Within LDA, In3Ga4P6As (space group R3m) (+3% biaxial strain in the (0001) plane) is found to have a mean electron effective mass of 0.06 m_e.
Within r²SCAN+U, monoclinic BiNiO3 (space group No. 11) is found to have a mean electron effective mass of 2.80 m_e.
AuRhO2 (space group P63/mmc) was studied in r²SCAN, where its mean electron effective mass equals 0.55 m_e.
tetragonal MgTlSb (space group No. 129) was studied in r²SCAN, where its mean electron effective mass equals 0.22 m_e.
Within r²SCAN+rVV10, Mo2TeSe3 (space group C2/m) (remark: doubtful) is found to have a mean electron effective mass of 0.65 m_e.
monoclinic K2Fe(CO3)2 (space group No. 12) was studied in r²SCAN+U, where its mean electron effective mass equals 6.20 m_e.
Within rev-vdW-DF2, rhombohedral GaS (space group No. 166) (+2% (10-10) biaxial strain) is found to have a mean electron effective mass of 0.19 m_e.
tetragonal ordered Mg0.25Cd0.25Hg0.5Te (space group No. 121) was studied in PBEsol (remark: doubtful: the gap is so narrow that the bands may be inverted), where its mean electron effective mass equals 0.03 m_e.
Within r²SCAN, trigonal TbDyO2(CN2) (space group No. 156) is found to have a mean electron effective mass of 0.75 m_e.
Within r²SCAN+rVV10, monoclinic C11H9N5O (space group No. 4) is found to have a mean electron effective mass of 3.20 m_e.
Within r²SCAN+rVV10, orthorhombic NaAuUTe3 (space group No. 63) is found to have a mean electron effective mass of 2.00 m_e.
orthorhombic Na2Be2Si3O9 (space group No. 62) was studied in r²SCAN, where its mean electron effective mass equals 0.52 m_e.
Within PBEsol, monoclinic BaTi2O5 (space group No. 12) is found to have a mean electron effective mass of 0.82 m_e.
Within LDA, trigonal RbCdInCl6 (space group No. 149) is found to have a mean electron effective mass of 0.55 m_e.
Within HSE06+D3(BJ), a sheet of monoclinic ordered W0.2Mo0.8Se2 (space group No. 8) (1-layer-thick film) is found to have a mean electron effective mass of 0.42 m_e.
Within r²SCAN, tetragonal BaLa2ZnTe5 (space group No. 140) is found to have a mean electron effective mass of 0.42 m_e.